Simulation summary

compound & space group & case & theory & remark & result \\
\hline
HgMo6S8 & R-3 & - & DFT-r2SCAN & - & imaginary part of the interband dielectric function at 3 eV 14; imaginary part of the interband dielectric function at 5 eV 8.9 \\
Pd-Pt compound Pd₄Pt & R-3m & - & DFT-r2SCAN & - & CIE 1976 lightness 88; a* value 2; CIELAB b* 2; C* value in CIELAB color space 3 \\
Mn₃ZnN antiperovskite & - & - & DFT-r2SCAN & - & DOS at the Fermi level 0.37 per eV per atom \\
Zr₅C₄Sb & P6₃/mmc & - & DFT-r2SCAN & - & G-modulus 114 GPa; E-modulus 284 GPa \\
CsLiCd3O4 & Cm & - & r²SCAN shifted to the HSE06 gap & - & long-wavelength refractive index 2.04; electronic part of the relative permittivity (ε_el) 4.14; index of refraction at 589 nm 2.19; birefringence in the long-wavelength limit 0.022; birefringence value (Δn) at λ = 589 nm 0.064; direct absorption onset at α = 1 μm⁻¹ 2.31 eV \\
sodium platinum rhodium oxide (NaPtRhO₄) & Pnma & - & DFT-r2SCAN & - & G-modulus 75 GPa; E-modulus 195 GPa \\
barium vanadium nitride (Ba₂VN₃) & Cmcm & - & DFT-HSE06 & - & theoretical E_g 1.8 eV \\
Nb-Fe-Pt compound Nb₆FePt & Pm-3 & - & DFT-r2SCAN & - & elastic modulus c11 382 GPa; elastic modulus c12 104 GPa; elastic modulus c44 70.9 GPa \\
magnesium zirconium antimonide (MgZr₅Sb₃) & P6₃/mcm & - & DFT-r2SCAN & - & R at λ = 450 nm 44 %; R at λ = 550 nm 50 %; R at λ = 633 nm 56 %; R at λ = 650 nm 57 % \\
SrYb(OH)2Br2 & P3m1 & - & DFT-r2SCAN & - & n(Yb 5d) per atom summed over filled states 0.9; occupied Yb 5d band center relative to the valence band maximum -6.34 eV; n(Yb 4f) per atom summed over filled states 13.9; occupied Yb 4f band center relative to the valence band maximum -0.08 eV; n(O 2p) per atom summed over filled states 5.1; occupied O 2p band center relative to the valence band maximum -6.83 eV \\
Y₄GeCBi & Cmcm & - & DFT-r2SCAN & - & imaginary part of the interband dielectric function at 3 eV 12; imaginary part of the interband dielectric function at 5 eV 9.1 \\
barium aluminum antimonide (Ba₃AlSb₃) & Cmce & - & HSE06 with spin–orbit coupling & - & intrinsic carrier concentration n_i at T = 600 K 2e+16 cm^-3; intrinsic carrier concentration n_i at T = 900 K 6.2e+17 cm^-3 \\
fluorite-type neptunium dihydride & - & +0.8% isotropic strain within the (001) plane & r²SCAN+SOC & not the ground state & N(E) within ~0.2 eV of E_F 0.760 states/eV per atom; maximum site-projected spin moment 3.255 Bohr magnetons; largest absolute orbital contribution to an atom's magnetic moment 1.456 Bohr magnetons \\
Ni-Au compound NiAu₅ & Amm2 & - & DFT-r2SCAN & - & DOS at E_F with SOC 0.47 per eV per atom \\
CuPt-ordered In₂AsP & - & vacancy on the indium sublattice (V_{In}), 3a site (0, 0, 0), most favorable growth conditions for the defect & r²SCAN+rVV10 with HSE06 band edges & further charges may be stable & defect formation energy ΔH_D,q (q = +1, E_F = E_V) 1.76 eV; defect formation energy ΔH_D,q (q = -1, E_F = E_V) 3.64 eV; defect formation energy ΔH_D,q (q = -2, E_F = E_V) 4.08 eV; defect formation energy ΔH_D,q (q = -3, E_F = E_V) 4.74 eV \\
scandium nickel boride (Sc₂NiB₆) & Pbam & - & DFT-r2SCAN & - & mean Bader charge on scandium atoms 1.64 e; mean Bader charge on nickel atoms 0.17 e; mean Bader charge on boron atoms -0.58 e \\
C₆H₉CdCl₂N₃S & P-1 & - & r²SCAN+rVV10 & - & electron density-of-states effective mass 5.3 m_e; effective DOS N_c (T = 300 K) 3.1e+20 cm^-3; energy separation between the two lowest conduction bands 0.01 eV; effective hole mass 16 m_e; valence-band density-of-states effective mass 14 m_e; effective valence band density of states (300 K) 1.3e+21 cm^-3 \\
nickel technetium oxide (NiTc₂O₈) & C2/m & - & r²SCAN+U+rVV10 shifted to the HSE06 gap & - & refractive index for 589 nm light polarised parallel to the b-axis 2.04; RI at 589 nm (27° from the c axis) 2.23; n(589 nm) at 19° from the a axis 2.29 \\
Cs6SCl2 & Pnnm & - & r²SCAN+rVV10 & - & DOS at the Fermi level 0.14 per eV per atom \\
CsBe2VF8 & R-3 & - & r²SCAN+U & - & V atomic magnetic moment μ(V) 1.55 Bohr magnetons \\
platinum gallium aluminum germanide (Pt₂GaAl₂Ge) & Pnma & - & DFT-r2SCAN & - & ratio of the second-largest to the largest principal plasma energy 0.89; integrated solar absorptance A_sol of an optically flat surface 27 %; visible light transmission (VLT) at 10 nm film thickness 56 %; quasi-static Q_LSPR (−ε_1/ε_2) at 800 nm 2.80; power reflection coefficient at 800 nm 88 %; reflectance difference between polarizations at 800 nm 1 points \\
SrMg₃SiN₄ & I4₁/a & at the r2SCAN geometry & TASK & - & theoretical E_g (direct) 4.54 eV \\
ZnSc₈Hf₄Zr₂N₁₅ & I4/m & - & DFT-r2SCAN & - & magnetization M 0.0 μ_B/atom \\
yttrium cobalt silicide (YCo₉Si₄) & I4/mcm & - & DFT-r2SCAN & - & DOS at the Fermi level 0.33 per eV per atom \\